Computed values

| Crystal | Space group | Functional | Result |
|---|---|---|---|
| KAlF4 | P21/m | r2SCAN+rVV10 | cell volume (24 atoms) 319.9 Å³; volume per atom 13.33 Å³ |
| HfZrAl | Pm | r2SCAN+D3(BJ) | unit-cell volume 122.1 Å³; number of formula units Z 2 |
| ordered BaS0.5Se0.5 | P4/mmm | DFT-LDA | conventional cell volume (4 atoms) 131.0 Å³; volume per atom 32.74 Å³ |
| SnP | Cmc2_1 | r2SCAN+D3(BJ) | cell volume V 1264 Å³; number of atoms in the cell 48; volume per atom 26.34 Å³ |
| Li2BeSiS4 | I-4 | HSE | unit cell volume (16 atoms) 283.5 Å³ |
| Mo3NbN4 | P4/mmm | GGA-PBEsol | conventional cell volume (Z = 1) 80.32 Å³ |
| YSc2Sn4 | Immm | PET-OMat-S (machine-learned potential) | unit cell volume 364.0 Å³; number of formula units Z 2; volume per atom 26.00 Å³ |
| Zn2NF | Pna2_1 | r²SCAN | cell volume V 259.0 Å³; number of formula units Z 4 |
| Ti2MoN3 | P4/mmm | r²SCAN | unit cell volume 69.57 Å³; number of formula units Z 1; volume per atom 11.60 Å³ |
| Ga3P2As | Imm2 | DFT-LDA | volume of the unit cell 249.1 Å³; number of atoms in the cell 12 |
| H2B2P2O9 | C2 | r²SCAN | volume of the conventional unit cell 301.8 Å³; number of atoms in the cell 30 |
| Sc2SnTe4 | Pnma | r²SCAN | unit cell volume 861.6 Å³; number of atoms in the cell 28; volume per atom 30.77 Å³ |